At the r2SCAN level, perovskite YScO3 shows a crystallographic density Dx of 4.93 g/cm³, a signed distance to the hull of all other phases (positive above) of 15 meV atom⁻¹ and a cohesive energy of the solid of 7.19 eV/atom. Experimentally, it has a density of 4.931 g/cm³ (perovskite, from unit-cell volume).
According to r2SCAN+rVV10, NiTa3S6 [P6322] has a crystallographic density Dx of 7.74 g/cm³, a signed distance to the hull of all other phases (positive above) of -12 meV atom⁻¹, a cohesive energy of the solid of 6.01 eV/atom and a D(EF) of 0.25 per eV per atom.
According to r2SCAN, AlB3O3N(BO3) [P-6] has a crystallographic density Dx of 2.45 g/cm³, a signed distance to the hull of all other phases (positive above) of 229 meV atom⁻¹ and a cohesive energy of the solid of 6.53 eV/atom.
At the r2SCAN level, NaCa4SnSi2 [I4/mcm] shows a crystallographic density Dx of 2.62 g/cm³, a signed distance to the hull of all other phases (positive above) of 34 meV atom⁻¹, a cohesive energy of the solid of 3.31 eV/atom and a D(EF) of 0.66 per eV per atom.
According to r2SCAN, Li2Mn3Cl2F8 [Cm] has a crystallographic density Dx of 3.10 g/cm³, a signed distance to the hull of all other phases (positive above) of 60 meV atom⁻¹ and a cohesive energy of the solid of 4.15 eV/atom.
At the r2SCAN level, LaNiSn [Pnma] shows a crystallographic density Dx of 7.81 g/cm³, a cohesive energy of the solid of 4.60 eV/atom and a D(EF) of 0.68 per eV per atom.
According to r2SCAN+rVV10, K2HfCl6 [I4/m] has a crystallographic density Dx of 3.21 g/cm³, a signed distance to the hull of all other phases (positive above) of -100 meV atom⁻¹ and a cohesive energy of the solid of 4.14 eV/atom.
At the r2SCAN+rVV10 level, GeO2 [P-3m1] shows a crystallographic density Dx of 5.38 g/cm³ and a cohesive energy of the solid of 4.96 eV/atom. Experimentally, GeO2 (phase not stated) has a cohesive energy of 5.01 eV per atom (heats of formation). Experimentally, GeO2 (tetragonal, P42/mnm) has a density of 6.239 g/cm³ (298 K).
At the r2SCAN+D4 level, Ag3GaBr2Cl4 [P31m] shows a crystallographic density Dx of 3.78 g/cm³.
At the r2SCAN level, K2ZnSiTe4 [C222] shows a crystallographic density Dx of 4.36 g/cm³, a signed distance to the hull of all other phases (positive above) of 62 meV atom⁻¹ and a cohesive energy of the solid of 2.80 eV/atom.
According to r2SCAN, YCo2 [P6/mmm] (treated as non-magnetic) has a crystallographic density Dx of 6.83 g/cm³, a cohesive energy of the solid of 4.41 eV/atom and a D(EF) of 2.423 per eV per atom.
According to PBE, Cs3BiF6 [Fm-3m] has a crystallographic density Dx of 4.45 g/cm³, a signed distance to the hull of all other phases (positive above) of -36 meV atom⁻¹ and a cohesive energy of the solid of 3.78 eV/atom.
At the r2SCAN level, ZrNiCu4 [F-43m] shows a crystallographic density Dx of 8.63 g/cm³, a signed distance to the hull of all other phases (positive above) of 27 meV atom⁻¹, a cohesive energy of the solid of 4.48 eV/atom and a D(EF) of 0.31 per eV per atom.
At the PBEsol level, LaPdSb [P63mc] shows a crystallographic density Dx of 8.33 g/cm³ and a D(EF) of 0.14 per eV per atom.
According to r2SCAN, Ca2Pd [Pnma] has a crystallographic density Dx of 3.36 g/cm³, a signed distance to the hull of all other phases (positive above) of 38 meV atom⁻¹, a cohesive energy of the solid of 3.26 eV/atom and a D(EF) of 0.58 per eV per atom.
At the r2SCAN+rVV10 level, SnHPO3 [Cc] shows a crystallographic density Dx of 3.94 g/cm³, a signed distance to the hull of all other phases (positive above) of 5 meV atom⁻¹ and a cohesive energy of the solid of 4.65 eV/atom.
According to r2SCAN+U, KTl3CrF5 [R32] has a crystallographic density Dx of 5.60 g/cm³ and a signed distance to the hull of all other phases (positive above) of 361 meV atom⁻¹.
At the r2SCAN+rVV10 level, Ra2CaCl6 [Fm-3m] shows a crystallographic density Dx of 4.65 g/cm³, a signed distance to the hull of all other phases (positive above) of 112 meV atom⁻¹ and a cohesive energy of the solid of 4.30 eV/atom.
At the r2SCAN level, GaPO4 [C2] shows a crystallographic density Dx of 2.69 g/cm³, a signed distance to the hull of all other phases (positive above) of 28 meV atom⁻¹ and a cohesive energy of the solid of 5.22 eV/atom. Experiment gives GaPO4 (P3121) a density of 3570 kg/m³, or 3.57 g/cm³.
At the r2SCAN+rVV10 level, NaMgN [P4/nmm] shows a crystallographic density Dx of 2.53 g/cm³, a signed distance to the hull of all other phases (positive above) of 81 meV atom⁻¹ and a cohesive energy of the solid of 3.06 eV/atom.
According to r2SCAN+U, Li3Ni2In3O8 [C2] has a crystallographic density Dx of 6.14 g/cm³ and a signed distance to the hull of all other phases (positive above) of 29 meV atom⁻¹.
At the r2SCAN level, ScCuGe [R3m] shows a crystallographic density Dx of 6.07 g/cm³, a signed distance to the hull of all other phases (positive above) of 25 meV atom⁻¹, a cohesive energy of the solid of 4.62 eV/atom and a D(EF) of 0.13 per eV per atom.
According to r2SCAN, HoCu4In [F-43m] has a crystallographic density Dx of 9.72 g/cm³ and a D(EF) of 0.05 per eV per atom.
According to PBE, Ti5Nb2In2B10 [P3m1] has a crystallographic density Dx of 6.03 g/cm³, a signed distance to the hull of all other phases (positive above) of 26 meV atom⁻¹, a cohesive energy of the solid of 6.50 eV/atom and a D(EF) of 0.24 per eV per atom.